Calculated properties

When Nb$_{2}$WZn (space group P4/mmm) is calculated with HSE06, the cell volume V is 65.75 Å³ and the number of atoms in the cell is 4.
We ran EAM (force field) on dhcp Co and found that its volume of the unit cell is 44.92 Å³ and its number of atoms in the cell is 4.
When CsCl-type InRh is calculated with LDA, the volume of the conventional unit cell is 31.75 Å³, the number of formula units Z is 1 and the volume per atom is 15.87 Å³.
When LiScPtSn (space group F-43m) is calculated with PBEsol, the unit cell volume (Z = 4) is 267.5 Å³ and the volume per atom is 16.72 Å³.
We ran LDA on chalcopyrite As$_{2}$CdGe (space group I$\bar{4}$2d) and found that its unit cell volume (16 atoms) is 389.3 Å³.
We ran PBEsol on Bi$_{4}$KPd$_{3}$ (space group P$\bar{3}$m1) and found that its unit cell volume (8 atoms) is 212.0 Å³.
When AlGa$_{5}$Sb$_{6}$ (space group C222) is calculated with PET-MAD-S 1.6 (machine-learned potential), the unit cell volume is 696.6 Å³, the number of formula units Z is 2 and the volume per atom is 29.02 Å³.
When Tl2AgAlF6 (space group Fm-3m) is calculated with PBE0, the unit-cell volume is 633.2 Å³ and the number of atoms in the cell is 40.
We ran r2SCAN+rVV10 on skippenite (Bi$_{2}$Se$_{2}$Te) and found that its volume of the conventional unit cell (hexagonal axes) is 464.1 Å³, its number of atoms in the cell is 15 and its volume per atom is 30.94 Å³.
When As$_{4}$HgSSc$_{4}$ (space group R3m) is calculated with r2SCAN, the volume of the conventional unit cell (hexagonal axes) is 836.4 Å³, the number of atoms in the cell is 30 and the volume per atom is 27.88 Å³.
When HfZn (space group P4/mmm) is calculated with optB88-vdW, the unit-cell volume is 35.62 Å³ and the number of formula units Z is 1.
When Cu$_{2}$MnNa$_{2}$Se$_{4}$ (space group C2/m) is calculated with r2SCAN, the cell volume V (18 atoms) is 364.3 Å³.